Calculated properties

We ran WC on Cs2SnBr3I3 [R3m, #160] and found that its cell volume V (hexagonal axes) is 1059 Å³ and its number of atoms in the cell is 27. When SnWO5 [Cc, #9] is calculated with PET-OMat-S (machine-learned potential), the cell volume V (28 atoms) is 354.0 Å³. We ran DFT-r2SCAN on MnPd6Tl [I4mm, #107] and found that its cell volume V is 252.0 Å³, its number of atoms in the cell is 16 and its volume per atom is 15.75 Å³. When MgMnCo2 [R-3m, #166] is calculated with DFT-PBEsol (remark: doubtful), the cell volume V (hexagonal axes, 12 atoms) is 142.0 Å³ and the volume per atom is 11.83 Å³.